* orthorhombic Fe₂NiIr (No. 47): r2SCAN sizes of spin moments (with spin-orbit coupling, Fe) 3.19 μB, sizes of spin moments (with spin-orbit coupling, Ni) 0.86 μB